Calculated properties

| Formula | Symmetry | Method | Result |
|---|---|---|---|
| Ti$_{2}$(SO$_{4}$)$_{3}$ (titanium(III) sulfate) | No. 2 | DFT-HSE06 | calculated energy gap 2.89 eV |
| BeCdZn2S4 | I-42m | DFT-r2SCAN | hole effective mass (harmonic mean over directions) 0.555 m₀ |
| Na$_{14}$Al$_{4}$O$_{13}$ | No. 14 | DFT-HSE06 | calculated lowest direct bandgap 4.21 eV; calculated SOC-corrected band gap 4.14 eV |
| Mg2CoCl6 | P-31m | r2SCAN+U+rVV10 | effective hole mass parallel to the ab plane 11 m₀; hole effective mass along the c axis 32 m₀ |
| CaPt$_{3}$O$_{6}$ | No. 65 | r2SCAN, quasi-harmonic to first order | r²SCAN orientation-averaged coefficient of linear thermal expansion at room temperature 5.2 10⁻⁶/K; average linear thermal expansion coefficient from 300 to 1000 K calculated with r2SCAN 6.7 10⁻⁶/K; r2SCAN-calculated mean Grüneisen constant at room temperature 1.22; α$_{V}$ B$_{T}$ (300 K, r²SCAN) 3.13 MPa/K |
| Ti$_{2}$Mn$_{2}$RhIrGe$_{2}$ | No. 115 | DFT-r2SCAN | per-atom electron population of the occupied Ir(5d) states 8.0; Ir 5d-band center vs. VBM (occupied states) -4.22 eV; per-atom electron population of the occupied Ge(4s) states 1.3; Ge 4s-band center vs. VBM (occupied states) -10.55 eV; per-atom electron population of the occupied Ge(4p) states 3.1; Ge 4p-band center vs. VBM (occupied states) -4.92 eV |
| IrCu$_{4}$Zn$_{5}$ | No. 123 | DFT-r2SCAN | per-atom electron population of the occupied Ir(5d) states 8.5; barycentre of the filled part of the Ir 5d band referenced to the Fermi energy -2.63 eV; per-atom electron population of the occupied Cu(3d) states 9.8; barycentre of the filled part of the Cu 3d band referenced to the Fermi energy -3.42 eV; per-atom electron population of the occupied Zn(3d) states 10; barycentre of the filled part of the Zn 3d band referenced to the Fermi energy -7.64 eV |
| C$_{10}$H$_{8}$BiCl$_{3}$N$_{2}$ | No. 2 | r2SCAN with spin–orbit coupling | valence-band spin splitting Δ$_{v}$ 0.00 meV; valence-band spin-splitting constant 0.00 eV Å; conduction band spin-splitting energy 0.00 meV; spin-splitting strength α in the conduction band 0.00 eV Å |
| Y$_{6}$Co$_{2}$Pd | No. 71 | DFT-r2SCAN | average Bader volume of Y 21.1 Å3; average Bader volume of Co 26.9 Å3; average Bader volume of Pd 38.8 Å3 |
| C$_{8}$H$_{7}$BF$_{3}$K | No. 29 | r2SCAN+rVV10 | V/N 11.3 Å3/atom |
| KLiWO4·H2O | Pbca | DFT-r2SCAN | Li quadrupolar coupling constant C$_{Q}$ (absolute value) 0.054 MHz; highest-frequency Li NQR line 0.028 MHz; V$_{zz}$(W) -4.54 ×10²¹ V/m²; asymmetry parameter of the electric field gradient at W 0.75 |
| CdZn$_{2}$SSe$_{2}$ | No. 119 | HISS | calculated energy gap 2.55 eV |